Simulation summary

r2SCAN+SOC predicts that LaOI in P4/nmm, tetragonal has a valence-band spin splitting of 0.00 meV, a valence-band spin-splitting constant of 0.00 eV Å, a SOC-induced conduction-band spin splitting of 0.00 meV and a spin-splitting parameter α of the conduction band of 0.00 eV Å.
r2SCAN gives Na₃Mn₂PuSe₆ in C2/m, monoclinic an E_f of -1.26 eV per atom.
r2SCAN+U gives Na₂PuSnCl₈ in P2/m, monoclinic a calculated E_g (direct) of 0.39 eV and a calculated band gap including spin-orbit coupling of 0.16 eV.
HSE06 predicts that a random alloy of Cu0.125Ag0.875GaS2 in I-42d has a calculated energy gap of 2.15 eV.